When tetragonal BaMnAgAs2 (I-4m2, No. 119) is calculated with r²SCAN, the mean Bader charge (Ba) is 1.37 e, the mean Bader charge (Mn) is 0.86 e, the mean Bader charge (Ag) is -0.10 e and the mean Bader charge (As) is -1.07 e. When monoclinic NaPb2InCl8 (P2/m, No. 10) is calculated with r2SCAN+rVV10, the mean Bader charge (Na) is 0.89 e, the mean Bader charge (Pb) is 1.35 e, the mean Bader charge (In) is 1.76 e and the mean Bader charge (Cl) is -0.67 e. We ran r²SCAN on Nb2Co3Ir3 (P-6m2) and found that its mean Bader charge (Nb) is 1.45 e, its mean Bader charge (Co) is -0.05 e and its mean Bader charge (Ir) is -0.92 e. When orthorhombic ordered RaTe0.75Se0.25 (Cmmm, No. 65) is calculated with r2SCAN+rVV10, the mean Bader charge (Ra) is 1.45 e, the mean Bader charge (Te) is -1.44 e and the mean Bader charge (Se) is -1.49 e. When monoclinic C12H14N2O2S (P2_1, No. 4) is calculated with r2SCAN+rVV10, the mean Bader charge (C) is 0.26 e, the mean Bader charge (H) is 0.13 e, the mean Bader charge (O) is -1.14 e, the mean Bader charge (N) is -1.26 e and the mean Bader charge (S) is -0.08 e. We ran r2SCAN+U on tetragonal LaCeMo2O8 (I-4, No. 82) and found that its mean Bader charge (La) is 2.25 e, its mean Bader charge (Ce) is 2.24 e, its mean Bader charge (Mo) is 2.54 e and its mean Bader charge (O) is -1.20 e. We ran r²SCAN on tetragonal TiV2W (P4/mmm, No. 123) and found that its mean Bader charge (Ti) is 0.94 e, its mean Bader charge (V) is 0.26 e and its mean Bader charge (W) is -1.47 e. We ran r²SCAN on NaMg2V3O10 (P-1) and found that its mean Bader charge (Na) is 0.91 e, its mean Bader charge (Mg) is 1.78 e, its mean Bader charge (V) is 2.28 e and its mean Bader charge (O) is -1.13 e. When tetragonal Ti2FeGa2 (I4_1/amd, No. 141) is calculated with r²SCAN, the mean Bader charge (Ti) is 1.23 e, the mean Bader charge (Fe) is -1.02 e and the mean Bader charge (Ga) is -0.72 e. When rhombohedral Sc4Pd2AgZn (R-3m, No. 166) is calculated with r²SCAN, the mean Bader charge (Sc) is 1.56 e, the mean Bader charge (Pd) is -1.87 e, the mean Bader charge (Ag) is -1.34 e and the mean Bader charge (Zn) is -1.14 e. We ran r2SCAN+rVV10 on monoclinic CaZrI6 (C2/c, No. 15) and found that its mean Bader charge (Ca) is 1.51 e, its mean Bader charge (Zr) is 2.05 e and its mean Bader charge (I) is -0.59 e. When tetragonal BaSr2In3 (P4/mmm, No. 123) is calculated with r²SCAN, the mean Bader charge (Ba) is 1.11 e, the mean Bader charge (Sr) is 1.28 e and the mean Bader charge (In) is -1.22 e. We ran r2SCAN+rVV10 on triclinic Cs4PoO4 (P-1, No. 2) and found that its mean Bader charge (Cs) is 0.80 e, its mean Bader charge (Po) is 2.02 e and its mean Bader charge (O) is -1.31 e. We ran r2SCAN+rVV10 on Ba2IrGe (R3m) and found that its mean Bader charge (Ba) is 0.84 e, its mean Bader charge (Ir) is -1.39 e and its mean Bader charge (Ge) is -0.29 e. When TlAc(SeO4)2 (C2/m) is calculated with r²SCAN, the mean Bader charge (Tl) is 0.89 e, the mean Bader charge (Ac) is 2.45 e, the mean Bader charge (Se) is 2.96 e and the mean Bader charge (O) is -1.16 e. We ran r²SCAN on tetragonal NiRuIrPt (P4mm, No. 99) and found that its mean Bader charge (Ni) is 0.30 e, its mean Bader charge (Ru) is 0.35 e, its mean Bader charge (Ir) is -0.26 e and its mean Bader charge (Pt) is -0.39 e.